DFT results

1. tetragonal BaNb4O6 (barium niobium oxide) (P4/mmm), oxygen-site boron (6-fold site), 1 in 24: BEEF-vdW substitution energy 6.7 eV
2. orthorhombic Sr2Bi2O7 (strontium bismuth oxide) (Imma): r2SCAN calculated band gap 0.8 eV
3. cubic Mn2Al3Si (manganese aluminum silicide) (Fd-3m): r2SCAN density 4.39 g/cm³
4. B2 ZrRu (Pm-3m), electrons: HSE06 with spin–orbit coupling Seebeck coefficient at 300 K (doping 1e+18 per cm³) 5 μV/K, Seebeck coefficient at 300 K (doping 1e+19 per cm³) 5 μV/K, Seebeck coefficient at 300 K (doping 1e+20 per cm³) 5 μV/K, Seebeck coefficient at 300 K (doping 1e+21 per cm³) 5 μV/K